Q: What does r2SCAN meta-GGA give for Ca2PtGe2Si (Fmmm)?
A: The states at the Fermi level per eV per atom of its element (Ca 3d) is 0.25, the states at the Fermi level per eV per atom of its element (Pt 5d) is 0.21, the states at the Fermi level per eV per atom of its element (Ge 4s) is 0.007, the states at the Fermi level per eV per atom of its element (Ge 4p) is 0.34 and the states at the Fermi level per eV per atom of its element (Si 3p) is 0.41.

Q: What does r2SCAN meta-GGA give for intermetallic Y2RuIn (P4/mmm)?
A: The plasma frequency is 4.37 eV, the rms Fermi velocity is 6.53 ×10⁵ m/s, the resistivity times mean free path is 17.4 ×10⁻¹⁶ Ω m², the lowest plasma frequency is 3.93 eV, the highest plasma frequency is 5.13 eV and the resistivity times mean free path along best axis is 12.8 ×10⁻¹⁶ Ω m².

Q: What does HSE06 with spin–orbit coupling give for electrons in the conduction band of ordered Sr0.5Ca0.5Te (R-3m)?
A: The Seebeck coefficient at 300 K (doping 1e+18 per cm³) is -478 μV/K, the Seebeck coefficient at 300 K (doping 1e+19 per cm³) is -283 μV/K, the Seebeck coefficient at 300 K (doping 1e+20 per cm³) is -112 μV/K and the Seebeck coefficient at 300 K (doping 1e+21 per cm³) is -27 μV/K.

Task: estimate the r2SCAN meta-GGA result for Y3ScPd2 (Immm).
Answer: interband ε2 (0.5 eV) 49, interband ε2 (0.75 eV) 34, interband ε2 (1 eV) 24, interband ε2 (1.25 eV) 27, interband ε2 (1.5 eV) 24 and interband ε2 (2 eV) 13

Task: estimate the r²SCAN+rVV10 result for bilayer TaNiTe2 (remark: this method failed a lab check: work of separation).
Answer: work of separation 0.386 J/m²

Q: What does r2SCAN meta-GGA give for SrBiO3 (R-3)?
A: The field gradient Vzz (Sr) is 2.65 ×10²¹ V/m², the field gradient's asymmetry (Sr) is 0.00, the quadrupole coupling size (Sr) is 19.6 MHz, the highest NQR line (Sr) is 3.26 MHz and the field gradient's asymmetry (Bi) is 0.00.

Task: estimate the r2SCAN meta-GGA result for the (001) surface of BaAg3Al2 (Cmcm) (ending in half a plane of Al over BaAg3).
Answer: tensile surface stress averaged over directions 0.3 N/m

Task: estimate the PBEsol+DMFT result for the magnesium cobalt bismuth oxide MgCo2BiO6 (R3) (-3% biaxial strain in the (0001) plane).
Answer: largest lasting moment of a d shell in the paramagnet 0.424 μB, largest instantaneous moment of a d shell 1.323 μB and mass enhancement of the quasiparticles 1.363

Q: What does r2SCAN meta-GGA give for Gd3ONTe2 (Pnma)?
A: The sizes of spin moments (with spin-orbit coupling, Gd) is 6.80 μB.

Task: estimate the r2SCAN meta-GGA result for CrB-type niobium monoboride (Cmcm) (at 300 K).
Answer: median free path (heat carriers) 510 nm, median speed (heat carriers) 3.9 km/s and median lifetime (heat carriers) 120 ps

Q: What does r²SCAN+rVV10 give for NdS(100) [Fm-3m] deposited on Th3P4(100) [I-43d] (remark: this method failed a lab check: work of separation)?
A: The work of separation is 1.30 J/m².

Q: What does HSE06 hybrid DFT give for Ta-site W in thoreaulite (SnTa2O6)?
A: The transition level above valence band (+1/0) is 1.79 eV, the transition level below conduction band (+1/0) is 1.24 eV, the transition level above valence band (0/-1) is 2.17 eV and the transition level below conduction band (0/-1) is 0.86 eV.